Simulation summary

ordered InSb₀.₅P₀.₅ (I-42d, tetragonal); AMSET (on r2SCAN's bands); mobility of electrons in the cell: 8920.2 cm²/(V s); mobility of holes in the cell: 306.3 cm²/(V s)
KCu₂NbS₄ (Ama2, orthorhombic); AMSET (on r2SCAN's bands); mobility of electrons in the cell: 1.9 cm²/(V s); mobility of holes in the cell: 3.5 cm²/(V s)